Computed values

According to PET-OMat-S (machine-learned potential), V8Sn (#139) has a VRH shear modulus G of 47.88 GPa, a Hill-averaged Young's modulus of 130.4 GPa, an elastic modulus C11 of 216.5 GPa, an elastic modulus C12 of 124.9 GPa, an elastic modulus C13 of 124.6 GPa and an elastic modulus C33 of 235.6 GPa.
According to r2SCAN+rVV10 with HSE06 band edges, a selenium vacancy in W7MoSe16 (#187) (crystallographic site 6n, (x, y, z) = (0.5, 0.5, 0.37)) has a ZPL position for hole capture by a center of charge -1 of 1.02 eV, a relaxation energy E_rel (hole capture, initial charge -1) of 0.11 eV, an avg. phonon energy (h⁺ capture at q = -1) of 18 meV, a S (Huang–Rhys, lower bound) for h⁺ capture at q = -1 of 5.8, a classical hole capture barrier (q = -1) of 1.98 eV and a luminescence peak if a centre of charge -1 captures a hole radiatively of 0.91 eV.
At the r2SCAN+rVV10 level, TaMo2Se4S2 (#160) shows an elastic stiffness C11 of 193 GPa, an elastic stiffness C12 of 54.2 GPa, an elastic stiffness C13 of 10.9 GPa, an elastic stiffness C33 of 50.5 GPa, an elastic stiffness C44 of 13.6 GPa and an elastic stiffness C14 of 1.0 GPa.
According to r2SCAN+rVV10, Im-3m Na(110) on Fm-3m Co2MnSn(110) has a work of separation of 1.19 J/m², a closest atomic contact across the interface of 2.85 Å and a contact potential difference Φ(Na) − Φ(Co2MnSn) of -1.59 eV.
According to r²SCAN, TlICl6 (#166) has a calculated band-gap energy of 2.2 eV.
According to r2SCAN with HSE06 band edges, Tl on Pb's site in CsPbAsO4 (P21/m) has a no-phonon line energy for electron trapping by the defect in charge state 0 of 3.24 eV, a relaxation energy for electron capture in charge state 0 of 1.44 eV, a mean phonon energy of the q → q − 1 electron-capture transition with q = 0 of 43 meV, a classical activation energy for non-radiative electron capture by a centre of charge 0 of 0.56 eV, a PL peak position for radiative electron capture by the 0 charge state of 1.80 eV and a spectral width of the emission at T = 300 K (e⁻ capture, initial q = 0) of 0.71 eV.
According to r2SCAN+U, SrIn2UBr8 (#2) has a conduction-band effective mass at 8° to the b direction of 16 m_0.
According to HSE06, NiAs2O6 (#162) has a calculated smallest direct gap of 5.00 eV.
According to r²SCAN, Ca4PdAu2 (#166) has a wavelength of the reflectance dip of 430 nm and a R_min at the reflectivity dip of 47 %.
At the r²SCAN level, Y2AuO4 (I4/mmm) shows a calculated fundamental gap including spin–orbit effects of 0.00 eV.
According to r2SCAN+U, K2NiRhF6 (#139) has a volume per atom of 14 A^3/atom.
According to r²SCAN, La2RhZn3Ge4 (#115) has a volume per atom of 19 A^3/atom.
According to r²SCAN, Sr2SiS4 (#11) has a bulk modulus B of 38 GPa.
At the r²SCAN level, an isolated Si solute atom in Nb3Al2C (#213) (remark: it replaces Al) shows an enthalpy of solution at saturation of 0.92 eV and a misfit volume ΔV of -3.1 Å³ per solute atom.
According to r2SCAN+rVV10 with HSE06 band edges, cubic Rh(111) on tetragonal ZrO2(101) (remark: this method failed a lab check: a barrier's change between two metals on one substrate) has an n-SBH of 2.32 eV and a p-SBH of 3.37 eV.
According to TM, LuGdO4 (#8) (remark: doubtful) has an electron effective mass of 2.47 m_0.
At the PBEsol level, Ce2Se2BrCl (#115) (+2% uniaxial deformation along [001]) shows a D(E) averaged from about 0.2 eV below to about 0.2 eV above EF of 2.816 states/eV per atom, a spin polarisation of the electronic states near the Fermi level of 97.90 %, a maximum spin magnetic moment on a single atom of 0.938 μ_B, a strain energy per atom of 3.192 meV per atom and a σ_uniaxial (tensile > 0) of 2.257 GPa.
According to r2SCAN+SOC, positive charge carriers (holes) in Ca2GaGeP (#11) (remark: The undoped crystal's own electrons and holes change the coefficient by 10 μV/K or more up to 10¹⁹ per cm³ at 300 K, up to 10¹⁹ at 600 K and up to 10²⁰ at 900 K, and the second set's often at heavier doping and lower temperature too. Those values hang on the gap, and on giving electrons and holes the same relaxation time. r2SCAN usually makes a gap too narrow. HSE06 gives these bands a gap of 0.34 eV) has a peak τ-scaled power factor σS²/τ at 300 K of 4.1 ×10¹⁰ W/(m K² s), a peak τ-scaled power factor σS²/τ at 600 K of 10 ×10¹⁰ W/(m K² s) and a peak τ-scaled power factor σS²/τ at 900 K of 15 ×10¹⁰ W/(m K² s).
At the r2SCAN+SOC level, n-type carriers in Bi2Ge2O7 (#12) shows a S at carrier concentration 1e+18 cm⁻³ and T = 900 K of -572 uV/K, a S at carrier concentration 1e+19 cm⁻³ and T = 900 K of -375 uV/K, a S at carrier concentration 1e+20 cm⁻³ and T = 900 K of -189 uV/K and a S at carrier concentration 1e+21 cm⁻³ and T = 900 K of -64 uV/K.
According to r²SCAN, TaPt2Cu (I4/mmm) has a shear modulus G of 94.3 GPa, an E-modulus of 252 GPa, a Poisson's ratio of 0.34, a density ρ of 17.8 g/cc, a bulk modulus of elasticity of 259 GPa and a universal anisotropic index of 1.3.
According to DD-PBE0, zincblende gallium nitride has a calculated widest band gap in the vicinity of the Fermi level of 3.164 eV and a calculated gap between the highest occupied and lowest unoccupied levels of 3.164 eV. In experiments on it, the band gap is 3.3 eV (zincblende, 0 K, direct).
According to r2SCAN+rVV10, PuSe2I2 (#2) has a Pu 6d orbital occupancy per atom of 2.4, a Pu 5f orbital occupancy per atom of 5.2, a VBM-referenced center of mass of the occupied Pu 5f partial DOS of -1.27 eV, a Se 4p orbital occupancy per atom of 4.1, a VBM-referenced center of mass of the occupied Se 4p partial DOS of -2.40 eV and an I 5p orbital occupancy per atom of 5.1.
At the r2SCAN and r2SCAN+rVV10 level, BaGa2SiSe6 (#1) (remark: signs depend on the cell's orientation) shows an EO coefficient r21 of 1.82 pm/V, an EO coefficient r62 of 1.79 pm/V, an EO coefficient r32 of 1.56 pm/V, an EO coefficient r23 of -1.00 pm/V, an EO coefficient r42 of -0.96 pm/V and an EO coefficient r51 of 0.77 pm/V.
According to r²SCAN, Hf3Zr2In2 (#12) has a formation energy from the elements of -0.2 eV/atom.
According to r²SCAN, Ag2TiS3 (#36) has a lowest zone-center optical phonon frequency (negative if imaginary) of 23.13 cm-1.
At the r²SCAN level, La2InGe2 (#127) shows a free-carrier plasma frequency of 3.07 eV, an rms electron group velocity at EF of 4.54 ×10⁵ m/s, a product of electrical resistivity ρ and carrier mean free path λ of 24.6 ×10⁻¹⁶ Ω m², a minimum plasma frequency of 2.53 eV, a maximum plasma energy ħω_p of 3.94 eV and a ρλ along the most favorable axis of 14.5 ×10⁻¹⁶ Ω m².
According to r²SCAN, V4Cr3Fe (P4/mmm) has an avg. Im ε_inter for λ from 800 to 2500 nm of 34.
At the r²SCAN level, γ-lithium metaborate shows a lattice thermal conductivity κa at 300 K from r2SCAN BTE calculations of 34.55 W/m-K, a b-axis κl at T = 300 K obtained by solving the BTE with the r²SCAN functional of 34.55 W/m-K, a c-axis lattice thermal conductivity at 300 K from the Boltzmann transport equation with r2SCAN of 37.63 W/m-K, a thermal-conductivity-weighted median phonon mean free path at 300 K from r2SCAN BTE calculations of 71.1 nm, an isotopically pure average lattice thermal conductivity at 300 K (r2SCAN, BTE) of 36.79 W/m-K and a relative weight of four-phonon processes in the scattering of heat-conducting phonons at 300 K (r2SCAN Boltzmann transport) of 4.2 %.
According to r2SCAN+rVV10, CmAs (#225) has a volume-specific absorption cross-section σ_abs/V of a small sphere in H₂O (400–700 nm) of 11 μm²/μm³ and a volume-specific absorption cross-section σ_abs/V of a small sphere in H₂O (700–1350 nm) of 5.4 μm²/μm³.
According to r²SCAN, BaYNiS3 (#63) has an elastic stiffness C44 of 11.6 GPa, an elastic stiffness C55 of 33.7 GPa and an elastic stiffness C66 of 46.1 GPa.
At the HISS level, Zr4AgGa (#97) shows a volume per atom of 21 A^3/atom.
According to r2SCAN+rVV10, LiPb2SbSe4 (#74) has a volume-specific absorption cross-section σ_abs/V of a small sphere in H₂O (400–700 nm) of 11 μm²/μm³ and a volume-specific absorption cross-section σ_abs/V of a small sphere in H₂O (700–1350 nm) of 2.0 μm²/μm³.